BaSr12 (I4/m) by r2SCAN → formation energy 0.00 eV per atom
GaCl2F (C2/m) by r²SCAN+rVV10 → formation energy -1.85 eV per atom
MgGeBr4 (R-3m) by r²SCAN+rVV10 → formation energy -1.12 eV per atom
Ta3PdAu (I4mm) by r2SCAN → formation energy -0.25 eV per atom
ordered Mg0.5Cd0.5S (P-4m2) by r2SCAN → formation energy -1.23 eV per atom
ScHf4Zr3 (Pmm2) by r2SCAN → formation energy 0.02 eV per atom
Ca2RhPd3Sn4 (P-4m2) by r2SCAN → formation energy -0.68 eV per atom
Al4NP2As (R3m) by PET-OMat-S (machine-learned potential) → formation energy -0.53 eV per atom